{"formula": "Be2 K2 O3", "sg": "R-3m, No. 166", "xc": "r2SCAN+rVV10", "volume of the conventional unit cell (hexagonal axes) [Å³]": 291.3, "number of atoms in the cell": 21}
{"formula": "Cs1 Li12 Na3 O16 Si4", "sg": "I4/m, No. 87", "xc": "r2SCAN meta-GGA", "cell volume [Å³]": 753.8, "number of formula units Z": 2, "volume per atom [Å³]": 10.47}